Simulation summary

* monoclinic ReSiO4 in C2/m, #12: HSE06 hybrid DFT total magnetic moment per formula unit 0.00 μB
* rhombohedral PtNiF6 in R-3, #148: PBEsol+SOC magnetic moment per formula unit 1.99 μB
* HfFeHg4 in F-43m: DFT (PBEsol) (remark: another spin order may be lower) net magnetic moment 1.97 μB per formula unit
* Ca12MgZn5 in Immm: r2SCAN meta-GGA magnetic moment 0.00 μB per formula unit
* trigonal BiRuLaO6 in P312, #149: OFR2 (remark: another spin order may be lower) magnetic moment 2.00 μB per formula unit
* orthorhombic TaTe3 in Cmcm, #63: optB86b-vdW net moment 0.00 μB/formula unit
* monoclinic Mn2CoO4 in P2/m, #10: r2SCAN+rVV10 net magnetic moment 1.00 μB per formula unit
* orthorhombic Ni2CoFe3 in Pmmm, #47: DFT (PBEsol) (remark: another spin order may be lower) magnetic moment 10.21 μB per formula unit
* hexagonal Pb3HgV2Zr3 in P63/mcm, #193: DFT (PBE) magnetic moment 0.00 μB/formula unit
* orthorhombic SnSO4 in Pnma, #62: HSEsol magnetic moment per formula unit 0.00 μB
* monoclinic Pt5B2 in C2/c, #15: r2SCAN+rVV10 total magnetic moment 0.00 μB per formula unit
* cubic MnPb2TeO6 in Fm-3m, #225: r2SCAN+U magnetic moment 0.00 μB/formula unit